crystal & symmetry & system & method & remark & result \\
\hline
triclinic C₃₂H₄₀N₂O₄ & No. 1 & - & r2SCAN+rVV10 & - & nearest-neighbour H–O distance 0.97 angstrom; nearest-neighbour H–N distance 1.02 angstrom; nearest-neighbour C–H distance 1.08 angstrom; nearest-neighbour C–O distance 1.23 angstrom; nearest-neighbour C–N distance 1.34 angstrom; closest C–C contact distance 1.37 angstrom \\
monoclinic TlBaSrYCu₂O₇ & No. 6 & - & r2SCAN shifted to the HSE06 gap & - & static refractive index n(0) 2.31; optical dielectric constant 5.33; real part of the complex refractive index at 589 nm 2.50; optical birefringence (λ → ∞) 0.155; birefringence at 589 nm 0.286; lowest photon energy with direct absorption coefficient α_dir ≥ 1 μm⁻¹ 2.85 eV \\
orthorhombic Na₅VCl₈ & No. 65 & - & hybrid DFT (HSE06) & - & calculated minimum direct band gap 3.05 eV \\
hexagonal Na₂Co(PO₄)F & No. 176 & - & r2SCAN+U shifted to the HSE06 gap & - & static refractive index n(0) 1.58; optical dielectric constant 2.51; real part of the complex refractive index at 589 nm 1.60; optical birefringence (λ → ∞) 0.004; birefringence at 589 nm 0.005; Abbe no. 62 \\
triclinic C₁₀H₈CuN₂O₆PV & No. 2 & - & r2SCAN+rVV10 & - & mean Bader atomic volume of oxygen 16.6 Å^3 \\
tetragonal VRu₂Si & No. 123 & - & PET-MAD-S 1.6 (machine-learned potential) & - & G_VRH 110.9 GPa; E_Hill 286.3 GPa; elastic stiffness c11 377.9 GPa; elastic stiffness c12 156.4 GPa; elastic stiffness c13 151.5 GPa; elastic stiffness c33 377.2 GPa \\
monoclinic PdAu₂Zn₆ & No. 12 & (1 0 0) surface plane, film thickness 8.3 Å & PET-OMAD-S (machine-learned potential) & - & specific surface energy 1.26 J/m² \\
hexagonal Tb₃WO₆(BO₃) & No. 173 & Oᵢ center & hybrid DFT (HSE06) & 4f levels left out & (1+/2+) defect level above the top of the valence band 0.73 eV; (1+/2+) defect level below the bottom of the conduction band 4.13 eV; (0/1+) defect level above the top of the valence band 1.14 eV; (0/1+) defect level below the bottom of the conduction band 3.72 eV; (2-/0) defect level above the top of the valence band 2.96 eV; (2-/0) defect level below the bottom of the conduction band 1.90 eV \\